Computed values

Fe₂Nb₄Ge (#65) (double counting: fixed, bands: r2scan, kelvin: 600) was studied in r2SCAN+DMFT at 600 K with a fixed double counting, where its share of the density of states projected onto magnetic ions at the poorer gap edge in dynamical mean-field theory (0 if there is no gap or a wide band sets it) equals 0.00 %.

Within HSE06, In on Zr's site in monoclinic ZrO2 (P21/c) (remark: shallow levels aren't counted) is found to have a most negative stable charge state of -1 e.

Ir (111) in contact with CdF₂ (111) (fluorite structure) was studied in r2SCAN+rVV10 (remark: this method failed a lab check: a work of adhesion's change between two substrates), where its work of separation equals 0.88 J/m², its min(W_sep, 2γ_metal) equals 0.88 J/m² and its contact angle equals 134 degrees.

Al₃GdSrO₇ (#35) was studied in r2SCAN, where its magnetic moment per atom equals 0.0 μB per atom.

Within r2SCAN + SOC, p-type transport in langasite-type barium niobium gallium silicate (remark: The holes are so heavy that they may hop rather than move in bands, which the calculation assumes) is found to have a peak relaxation-time-normalized power factor at 300 K of 7.0 ×10¹⁰ W/(m K² s), a peak relaxation-time-normalized power factor at 600 K of 7.3 ×10¹⁰ W/(m K² s) and a peak relaxation-time-normalized power factor at 900 K of 7.2 ×10¹⁰ W/(m K² s).

Al₅Mn₃ (#122) was studied in r2SCAN, where its shear modulus G equals 81 GPa and its Young's modulus (Y) equals 189 GPa.

CoFeSe2 (P-4m2) was studied in r2SCAN+rVV10, where its Co-site Vzz equals 4.06 ×10²¹ V/m², its η of the EFG at Co equals 0.03, its magnitude of e²qQ/h at the Co site equals 41.2 MHz, its highest-frequency Co NQR line equals 8.84 MHz, its Fe-site Vzz equals 3.71 ×10²¹ V/m² and its η of the EFG at Fe equals 0.46.

ordered SnZnS₁.₅Se₀.₅ (#156) was studied in HSE06 (remark: without LO-TO splitting), where its highest Γ-point phonon frequency equals 312 cm-1.

C₁₂H₁₂CuN₈ (#2) was studied in HSE06, where its calculated band gap equals 2.7 eV.

Within r2SCAN, amorphous Fe₇₉P₂₁ (remark: a learned potential made the glass) is found to have a mass density of 7.11 g cm⁻³.

calcium selenite (#14) (evaluated at temperature T = 300 K) was studied in r2SCAN, where its cutoff frequency for 50% of the phonon heat transport in 100 nm grains equals 68 cm-1 and its cutoff frequency for 90% of the phonon heat transport in 100 nm grains equals 201 cm-1.

Within HSE06 + SOC, conduction electrons in Th(NO₃)₂(OH)₂·2H₂O (#15) (remark: The electrons are so heavy that they may hop rather than move in bands, which the calculation assumes) is found to have a Seebeck coefficient at 900 K and a carrier concentration of 1e+18 cm⁻³ of -774 uV/K, a Seebeck coefficient at 900 K and a carrier concentration of 1e+19 cm⁻³ of -575 uV/K, a Seebeck coefficient at 900 K and a carrier concentration of 1e+20 cm⁻³ of -377 uV/K and a Seebeck coefficient at 900 K and a carrier concentration of 1e+21 cm⁻³ of -178 uV/K.

Within PBEsol, BeCsCl₃ (#12) is found to have an εs of 6.

CrPbTeO₆ (#5) was studied in r2SCAN, where its maximum local spin magnetic moment μ_spin within a sphere equals 1.65 μ_B.

Within r2SCAN+rVV10, the Sr₃P₄ (010) surface (#43) (top layer SrP, then SrP₂, from the bulk band edges) is found to have an E_vac − E_CBM of 2.4 eV.

Within r2SCAN+rVV10, R32 Ni3Se2(11-20) on P-3m1 PtSe2(0001) is found to have a work of separation of 1.72 J/m², a minimum atom–atom distance between film and substrate of 2.27 Å and a contact potential difference Φ(film) − Φ(substrate) of -0.368 eV.

Cd₅Ti (#65) was studied in r2SCAN, where its V/N equals 20 Å^3/atom.

Within HSE06 + SOC, p-type transport in Al₂Zn₃SeS₅ (#146) is found to have a Seebeck coefficient at 900 K and a carrier concentration of 1e+18 cm⁻³ of 718 uV/K, a Seebeck coefficient at 900 K and a carrier concentration of 1e+19 cm⁻³ of 520 uV/K, a Seebeck coefficient at 900 K and a carrier concentration of 1e+20 cm⁻³ of 322 uV/K and a Seebeck coefficient at 900 K and a carrier concentration of 1e+21 cm⁻³ of 133 uV/K.

A native sulfur interstitial in wurtzite cadmium monosulfide was studied in HSE06, where its ZPL position for electron capture by a center of charge +1 equals 1.59 eV, its Franck–Condon relaxation energy on electron trapping by the +1 charge state equals 0.56 eV, its peak emission energy Eem for electron capture at charge +1 (if radiative) equals 1.03 eV and its emission FWHM at 300 K for electron capture in charge state +1 equals 0.43 eV.

Ni₉V₂Si (#123) was studied in r2SCAN, where its electron occupation of the 3d subshell per vanadium atom equals 3.9, its occupied V 3d band centre relative to EF equals -2.92 eV, its electron occupation of the 3d subshell per nickel atom equals 8.8, its occupied Ni 3d band centre relative to EF equals -2.51 eV, its electron occupation of the 3p subshell per silicon atom equals 3.1 and its occupied Si 3p band centre relative to EF equals -5.19 eV.

Ga5BSb6 (Pmm2) was studied in r2SCAN, where its ρ equals 5.621 g cm⁻³, its nearest-neighbor distance averaged over all atoms equals 2.530 Å, its cell parameter a equals 4.225 Å, its unit-cell edge length b equals 12.73 Å, its c-axis length equals 5.985 Å and its avg. 1NN shell distance (Sb site) equals 2.577 Å.

Sb₂SiO₅ (#36) was studied in PBEsol, where its εs equals 42.

CsAu3S2 (P-3m1) (at 300 K) was studied in r2SCAN+rVV10, where its median phonon mean free path for heat conduction equals 8.0 nm, its median vg of heat-carrying phonons equals 0.96 km/s and its κ-weighted median phonon relaxation time equals 7.4 ps.

K3LuSb2O6 (P-3m1) was studied in r2SCAN, where its electron DOS effective mass equals 1.1 mₑ, its effective density of states at the conduction band edge at 300 K equals 3e+19 cm^-3, its energy offset of the second conduction band from the first equals 1.16 eV, its valence-band hole effective mass equals 1.2 mₑ, its valence-band density-of-states effective mass equals 1.1 mₑ and its effective density of states for holes at T = 300 K equals 3e+19 cm^-3.